At the vdW-DF-C09 level, orthorhombic Ge2N2O in Cmc2_1, No. 36 shows a cell volume of 271.9 Å³ and a number of formula units Z of 4.
At the vdW-DF level, rock-salt HfN in Fm-3m, No. 225 shows a cell volume of 96.90 Å³ and a number of formula units Z of 4.
According to LDA, tetragonal Al in I4/mmm, No. 139 has a cell volume of 32.70 Å³ and a number of atoms in the cell of 2.
At the HSE06 level, In4P3As in P3m1 shows a cell volume of 210.9 Å³ and a number of atoms in the cell of 8.